DFT results

When HgCdTeS [R3m, no. 160] is calculated with r2SCAN+rVV10, the total magnetic moment per formula unit is 0.00 μB.
We ran r2SCAN on Ag5Al4 [Cmcm, no. 63] and found that its total magnetic moment per formula unit is 0.00 μB.
When Mn2SbO6 [P4_2/mnm, no. 136] is calculated with r2SCAN+rVV10, the total magnetic moment per formula unit is 7.00 μB.
When Li2PtAl3O6 [P63/mmc] is calculated with r2SCAN, the total magnetic moment per formula unit is 0.00 μB.
When GdBiO4 [P21/c] is calculated with r2SCAN (remark: other calculations of this phase find no net moment), the total magnetic moment per formula unit is 7.00 μB.
We ran HSE06 on Sr2FeAgO6 [R-3, no. 148] (remark: another spin order may be lower) and found that its total magnetic moment per formula unit is 4.18 μB.
When Ti4N5 [C2/m, no. 12] is calculated with PBE, the total magnetic moment per formula unit is 0.00 μB.
When Co3NiH [Pm-3m, no. 221] is calculated with PBEsol, the total magnetic moment per formula unit is 5.04 μB.
We ran HSE06 on CrMnP2S6 [C2] (remark: another spin order may be lower) and found that its total magnetic moment per formula unit is 8.03 μB.
When LiMgO [P-3m1, no. 164] is calculated with r2SCAN, the total magnetic moment per formula unit is 0.00 μB.
We ran r2SCAN on Sc8C3Se2 [C2/m, no. 12] and found that its total magnetic moment per formula unit is 1.02 μB.
We ran HSE06 on VMoSn3Te10 [Cm, no. 8] (remark: another spin order may be lower) and found that its total magnetic moment per formula unit is 2.33 μB.
We ran r2SCAN+rVV10 on Ba9Hg2Se9 [I4/mmm, no. 139] and found that its total magnetic moment per formula unit is 0.00 μB.
When TiNiH3 [Cmcm] is calculated with r2SCAN, the total magnetic moment per formula unit is 0.00 μB.
When TiTaNi6 [Pmm2, no. 25] is calculated with r2SCAN, the total magnetic moment per formula unit is 0.00 μB.
We ran PBEsol on BaAuSi [P-6m2, no. 187] and found that its total magnetic moment per formula unit is 0.00 μB.
When Ba2Sc2O5 [Ima2, no. 46] is calculated with PBE0, the total magnetic moment per formula unit is 0.00 μB.
We ran r2SCAN on Sc6WGe [Amm2] and found that its total magnetic moment per formula unit is 0.00 μB.
When TiIrAg2 [P4/mmm, no. 123] is calculated with rMS-RPBEl (remark: another spin order may be lower), the total magnetic moment per formula unit is 0.80 μB.
When LiLuCu2P2 [P-3m1] is calculated with r2SCAN, the total magnetic moment per formula unit is 0.00 μB.
We ran WC on Pb2FeNbO6 [Pmm2, no. 25] (remark: another spin order may be lower) and found that its total magnetic moment per formula unit is 4.99 μB.
We ran r2SCAN on MgAgSn [R-3m, no. 166] and found that its total magnetic moment per formula unit is 0.00 μB.
When KMgCrF6 [R3m, no. 160] is calculated with r2SCAN+U, the total magnetic moment per formula unit is 0.00 μB.
We ran r2SCAN on BaAgSeF [P4/nmm, no. 129] and found that its total magnetic moment per formula unit is 0.00 μB.
When Na3CrB2O6 [P2_1/c, no. 14] is calculated with PBE+U (remark: another spin order may be lower), the total magnetic moment per formula unit is 3.0 μB.
When antifluorite Ca2Sn is calculated with r2SCAN, the total magnetic moment per formula unit is 0.00 μB.
When Po2Te [C2, no. 5] is calculated with r2SCAN, the total magnetic moment per formula unit is 0.00 μB.
We ran PBEsol on Fe3Ni3Au2 [P2/m, no. 10] (remark: another spin order may be lower) and found that its total magnetic moment per formula unit is 9.97 μB.
When NbWMoCo5 [Amm2, no. 38] is calculated with r2SCAN (remark: another spin order may be lower), the total magnetic moment per formula unit is 3.82 μB.
When Li2CeN2 [P-3m1] is calculated with r2SCAN, the total magnetic moment per formula unit is 0.00 μB.
We ran HSE06 on PbPtF4 [I4/mcm, no. 140] and found that its total magnetic moment per formula unit is 0.00 μB.
We ran r2SCANh on Ga16Sn7RuO40 [P1, no. 1] (remark: the magnetic order is undecided) and found that its total magnetic moment per formula unit is 2.00 μB.